First-principles data

## ZnS(110) [F-43m]/CuAlS2(110) [I-42d] heterostructure
r²SCAN+rVV10 with HSE06 band edges results
remark: this method missed its lab check
conduction-band edge of ZnS above that of CuAlS2: -0.38 eV

## WSe2(0001) [P63/mmc]/Bi2Te3(0001) [R-3m] heterostructure
r²SCAN+rVV10 with HSE06 band edges results
conduction-band edge of WSe2 above that of Bi2Te3: 1.39 eV

## InP(110) [F-43m]/CuInSe2(110) [I-42d] heterostructure
HSE results
remark: this method missed its lab check
conduction-band edge of InP above that of CuInSe2: 0.42 eV